Simulation summary

ScAl7N8 (Cm), Mg on Sc's site | r²SCAN with HSE06 band edges (remark: further charges may be stable) | unpaired electrons (charge 0) 1 | unpaired electrons (charge -1) 0.00
Co(0001) on a Mo2N(001) substrate | r²SCAN+rVV10 (remark: this method failed its lab check) | work of separation 3.63 J/m² | work of adhesion (at most twice the metal's surface energy) 3.63 J/m² | contact angle 65 degrees
trigonal Rb2Cd2Si2O7 (10-10) (P-31m) | r²SCAN+rVV10 | surface energy 0.77 J/m2
cubic RhPtAl2 (Fm-3m) | DFT (PBEsol) | density of states within about 0.2 eV of the Fermi level 0.646 states/eV per atom | mean Fermi velocity 4.852 10⁵ m/s
rhombohedral LiRuF6 (R-3) | DFT (r2SCAN) | shear modulus 19.4 GPa | Young's modulus 43.4 GPa | Poisson ratio 0.12 | density 3.74 g/cm³ | hydrostatic bulk modulus 16.8 GPa | universal anisotropy index 1.2
tetragonal K4VCl6 (P4/mnc) | r²SCAN+U+rVV10 | energy above hull 26 meV/atom | density 2.36 g/cm³
HfNi12Ga3 (Im-3m) | DFT (r2SCAN) | bulk modulus 201 GPa
Si(110)/Sc3Si5 interface, with interfacial C | DFT (r2SCAN) | interface energy 1.04 J/m²
Pd10ZnAg (C2/m) | MACE-MPA-0 (machine-learned potential) | volume 15.6 Å³/atom
wolframite-type scandium tantalate (P2/c), electrons in the conduction band | HSE06+SOC | Seebeck coefficient at 300 K (doping 1e+18 per cm³) -732 μV/K | Seebeck coefficient at 300 K (doping 1e+19 per cm³) -534 μV/K | Seebeck coefficient at 300 K (doping 1e+20 per cm³) -339 μV/K | Seebeck coefficient at 300 K (doping 1e+21 per cm³) -166 μV/K
P63/mmc NiSb(10-11) on I41/a BaWO4(001) | r²SCAN+rVV10 with HSE06 band edges (remark: this method failed a lab check: a barrier's change between two metals on one substrate) | electron barrier 1.79 eV | hole barrier 4.43 eV
orthorhombic SrGeOS (Pbcm) | DFT (r2SCAN) | electron mass (along c) 0.38 m_e | electron mass (along b) 1.1 m_e | electron mass (along a) 1.3 m_e